crystal & space group & system & method & Seebeck coefficient with 10¹⁹ holes per cm³ at 600 K by AMSET [μV/K] & peak power factor with holes at 600 K by AMSET [μW/(cm K²)] & peak power factor with holes at 600 K by AMSET along the best axis [μW/(cm K²)] & ratio of the best axis's peak power factor with holes at 600 K by AMSET to the worst axis's at that doping & peak figure of merit with holes at 600 K for an assumed lattice \\
\hline
monoclinic Hg3WO4 & C2/c, no. 15 & temperature: 600, bands: hse06, carriers: holes, doping: 19 & AMSET without the carriers' screening of phonons (r2SCAN's bands fitted to HSE06's, with spin-orbit coupling) & 319 & 2.5 & 3.7 & 3.1 & 0.13 \\